At the r2SCAN+rVV10 level, BaZr4Te8 in R-3m shows a shear modulus of 18.0 GPa, a Young's modulus of 44.5 GPa, a Poisson ratio of 0.24, a density of 5.43 g/cm³, a hydrostatic bulk modulus of 26.0 GPa and a universal anisotropy index of 1.6.

At the r2SCAN+rVV10 level, C8H16Au2N8Ni in C2/m shows a shear modulus of 6.1 GPa, a Young's modulus of 16.1 GPa, a Poisson ratio of 0.33, a density of 3.16 g/cm³, a hydrostatic bulk modulus of 11.9 GPa and a universal anisotropy index of 12.

According to r²SCAN, Zr6CrSb2 in P-62m has a shear modulus of 57.6 GPa, a Young's modulus of 146 GPa, a Poisson ratio of 0.27, a density of 7.08 g/cm³, a hydrostatic bulk modulus of 104 GPa and a universal anisotropy index of 0.32.

At the r²SCAN level, Na2AgF4 in P2_1/c shows a shear modulus of 17 GPa and a Young's modulus of 45 GPa.

According to r²SCAN, YAgCr2O8 in I-4 has a shear modulus of 40.1 GPa, a Young's modulus of 107 GPa, a Poisson ratio of 0.33, a density of 4.94 g/cm³, a hydrostatic bulk modulus of 105 GPa and a universal anisotropy index of 0.16.

At the r²SCAN level, Ti2GaGe3 in Amm2 shows a shear modulus of 86.4 GPa, a Young's modulus of 209 GPa, a Poisson ratio of 0.21, a density of 6.69 g/cm³, a hydrostatic bulk modulus of 117 GPa and a universal anisotropy index of 0.21.

According to r²SCAN, Mn3Te in Cmcm has a shear modulus of 32 GPa and a Young's modulus of 81 GPa.

According to r²SCAN, Mn3Ge5 in P-4n2 has a shear modulus of 64 GPa.

At the r²SCAN level, Ti6O in P-31m shows a shear modulus of 69.3 GPa, a Young's modulus of 179 GPa, a Poisson ratio of 0.29, a density of 4.72 g/cm³, a hydrostatic bulk modulus of 142 GPa and a universal anisotropy index of 0.57.

According to r²SCAN, Ba6MgF14 in R-3 has a shear modulus of 23 GPa and a Young's modulus of 62 GPa.

According to r²SCAN, SrAu2In5 in Immm has a shear modulus of 23.0 GPa, a Young's modulus of 61.1 GPa, a Poisson ratio of 0.33, a density of 8.84 g/cm³, a hydrostatic bulk modulus of 58.6 GPa and a universal anisotropy index of 0.45.

According to r²SCAN, Fe6GaB2 in Immm has a shear modulus of 85 GPa.

According to r²SCAN, Li6SrCa6 in Immm has a shear modulus of 8 GPa and a Young's modulus of 21 GPa.

At the r²SCAN level, ordered Zr0.25Ti0.75Zn in P4/mmm shows a shear modulus of 54.1 GPa, a Young's modulus of 140 GPa, a Poisson ratio of 0.29, a density of 6.41 g/cm³, a hydrostatic bulk modulus of 114 GPa and a universal anisotropy index of 3.5.

At the r²SCAN level, Ta5VC6 in C2/m shows a shear modulus of 224 GPa, a Young's modulus of 544 GPa, a Poisson ratio of 0.21, a density of 13.1 g/cm³, a hydrostatic bulk modulus of 316 GPa and a universal anisotropy index of 0.15.

According to r²SCAN, ZnRh2O4 in Fd-3m has a shear modulus of 63 GPa and a Young's modulus of 171 GPa.

According to r²SCAN, Fe4Al3Si in P4/mmm has a shear modulus of 108 GPa, a Young's modulus of 266 GPa, a Poisson ratio of 0.23, a density of 5.82 g/cm³, a hydrostatic bulk modulus of 165 GPa and a universal anisotropy index of 0.37.

At the r²SCAN level, Ta6W5Mn in Immm shows a shear modulus of 89.3 GPa, a Young's modulus of 228 GPa, a Poisson ratio of 0.28 and a density of 17.2 g/cm³.

At the r²SCAN level, Ti5VC3 in C2/m shows a shear modulus of 92 GPa and a Young's modulus of 230 GPa.

At the r²SCAN level, SrLaPt8B2 in P6/mmm shows a shear modulus of 67.7 GPa, a Young's modulus of 181 GPa, a Poisson ratio of 0.34, a density of 15 g/cm³, a hydrostatic bulk modulus of 185 GPa and a universal anisotropy index of 0.24.

At the r²SCAN level, Sr2Pd4Al5 in Pnma shows a shear modulus of 38.2 GPa, a Young's modulus of 99.9 GPa, a Poisson ratio of 0.31, a density of 5.63 g/cm³, a hydrostatic bulk modulus of 85.0 GPa and a universal anisotropy index of 0.19.

According to r2SCAN+U, Sr2CoNbO6 in Fm-3m has a shear modulus of 117 GPa, a Young's modulus of 290 GPa, a Poisson ratio of 0.24, a density of 5.99 g/cm³, a hydrostatic bulk modulus of 188 GPa and a universal anisotropy index of 0.02.

According to r²SCAN, ScCo2Ni4 in I4/mmm has a shear modulus of 69.2 GPa, a Young's modulus of 184 GPa, a Poisson ratio of 0.33, a density of 7.82 g/cm³, a hydrostatic bulk modulus of 176 GPa and a universal anisotropy index of 0.52.

According to r2SCAN+rVV10, BaAgTeF in P4/nmm has a shear modulus of 18 GPa and a Young's modulus of 49 GPa.

According to r²SCAN, YMo15C8 in P1 has a shear modulus of 141 GPa and a Young's modulus of 362 GPa.

According to r²SCAN, TiPd3Cu2 in P-3m1 has a shear modulus of 76 GPa and a Young's modulus of 200 GPa.

At the r²SCAN level, Ca4Rh7Bi6 in Im-3m shows a shear modulus of 52.8 GPa, a Young's modulus of 134 GPa, a Poisson ratio of 0.27, a density of 9.90 g/cm³, a hydrostatic bulk modulus of 96.9 GPa and a universal anisotropy index of 0.00.

At the r2SCAN+rVV10 level, C12H12N2O16Yb2 in P-1 shows a shear modulus of 17.0 GPa, a Young's modulus of 44.1 GPa, a Poisson ratio of 0.30, a density of 3.10 g/cm³, a hydrostatic bulk modulus of 27.6 GPa and a universal anisotropy index of 5.0.

According to r²SCAN, Zr2CN in R-3m has a shear modulus of 180 GPa and a Young's modulus of 435 GPa.

At the r²SCAN level, Fe2Rh4ZnAl in P4/mmm shows a shear modulus of 112 GPa, a Young's modulus of 286 GPa, a Poisson ratio of 0.28, a density of 9.64 g/cm³, a hydrostatic bulk modulus of 216 GPa and a universal anisotropy index of 0.16.

At the r²SCAN level, Mn5Fe5Si6 in Amm2 shows a shear modulus of 81 GPa.

According to r²SCAN, La3Pd4Sn7 in C2/m has a shear modulus of 29.7 GPa, a Young's modulus of 79.7 GPa, a Poisson ratio of 0.34, a density of 8.38 g/cm³, a hydrostatic bulk modulus of 82.8 GPa and a universal anisotropy index of 0.38.